Simulation summary

Formula	Symmetry	Method	Result
RbKCaSnO4	P2/m, monoclinic	DFT (r2SCAN)	unit cell volume (8 atoms) 122.7 Å³
Ga2ZrI6	R-3, rhombohedral	r2SCAN+rVV10	unit cell volume (hexagonal axes) 1022 Å³; number of formula units Z 3
SrIrRhO6	P312, trigonal	DFT (r2SCAN)	volume of the conventional unit cell (9 atoms) 124.3 Å³
TiCoAl5	P4/mmm, tetragonal	hybrid DFT (HSE06)	unit cell volume (7 atoms) 104.8 Å³
Hg3S2	Fdd2, orthorhombic	r2SCAN+rVV10	unit-cell volume 1064 Å³; number of atoms in the cell 40
ordered Zr0.25Ti0.75O2	P2/m, monoclinic	DFT (PBEsol)	unit-cell volume 131.2 Å³; number of atoms in the cell 12
Pr3Pd7As4	C2/m, monoclinic	DFT (r2SCAN)	cell volume V (28 atoms) 527.2 Å³; volume per atom 18.83 Å³
Te2V2O9	Fdd2, orthorhombic	PET-OMat-S (machine-learned potential)	volume of the conventional unit cell 1459 Å³; number of atoms in the cell 104
ZnNiGeO4	Pnma, orthorhombic	r2SCAN+U	unit cell volume 304.9 Å³; number of atoms in the cell 28; volume per atom 10.89 Å³
HfMoAs4	Cm, monoclinic	DFT (PBEsol)	unit cell volume 214.8 Å³; number of formula units Z 2
ZrGe2SiO8	Pmmm, orthorhombic	DFT (PBE)	unit cell volume (12 atoms) 123.7 Å³; volume per atom 10.31 Å³
alpha-Co	P63/mmc, hexagonal	DFT (PBEsol)	cell volume (2 atoms) 20.74 Å³
TaNb2MoP4	P3m1	DFT (r2SCAN)	volume of the conventional unit cell 124.3 Å³; number of atoms in the cell 8
Sr2IrO2S2	I4/mmm, tetragonal	MACE-MPA-0 (machine-learned potential)	unit cell volume (Z = 2) 259.6 Å³; volume per atom 18.54 Å³
YMn3O5	P63/mmc, hexagonal	r2SCANh	volume of the unit cell 231.1 Å³; number of atoms in the cell 18
beta-TaNO	P21/c	DFT (PBEsol)	unit cell volume (Z = 4) 127.2 Å³; volume per atom 10.60 Å³
YTi2As3	I4/mmm, tetragonal	SevenNet-l3i5 (machine-learned potential)	unit cell volume 238.9 Å³; number of atoms in the cell 12; volume per atom 19.91 Å³
ordered Sr0.5Ca0.5Pb2SnTe4	I4/mmm, tetragonal	DFT (r2SCAN)	unit cell volume (32 atoms) 1104 Å³
Sr2IrPtN2	Pmmm	MACE-MPA-0 (machine-learned potential)	cell volume V (Z = 1) 113.9 Å³; volume per atom 18.98 Å³
Mo2IrCo	P3m1, trigonal	DFT (r2SCAN)	conventional cell volume (4 atoms) 57.17 Å³
Gd3AsO3	C2/m	DFT (r2SCAN)	unit-cell volume (Z = 4) 511.3 Å³
YPaIr2Ge4	Immm, orthorhombic	DFT (r2SCAN)	unit cell volume 611.2 Å³; number of atoms in the cell 32; volume per atom 19.10 Å³
C17H16O2	P21	r2SCAN+rVV10	volume of the unit cell (70 atoms) 615.3 Å³
Zn2CdHgS3Se	Amm2	DFT (r2SCAN)	volume of the unit cell 371.9 Å³; number of atoms in the cell 16
ScRu2B3	Cmcm, orthorhombic	DFT (PBEsol)	volume of the unit cell 248.6 Å³; number of atoms in the cell 24
β-GeTe	-	DFT (PBEsol)	volume of the conventional unit cell 205.9 Å³; number of formula units Z 4
MgZn3S4	Pm, monoclinic	MACE-MPA-0 (machine-learned potential)	unit cell volume 167.8 Å³; number of formula units Z 1; volume per atom 20.97 Å³
vacancy-ordered double perovskite Cs2PtCl6	-	r2SCAN+rVV10	cell volume V 1041 Å³; number of atoms in the cell 36
SrPd	Cmcm	DFT (r2SCAN)	unit-cell volume 217.1 Å³; number of formula units Z 4
MgZn2Te3O12	P4/m, tetragonal	DFT (PBEsol)	volume of the conventional unit cell (Z = 4) 1007 Å³
Tb2Mo3Si4	P21/c, monoclinic	DFT (r2SCAN)	cell volume V (18 atoms) 302.8 Å³; volume per atom 16.82 Å³
HfSiC2	P3m1, trigonal	PET-OMAD-S (machine-learned potential)	unit cell volume (Z = 2) 104.1 Å³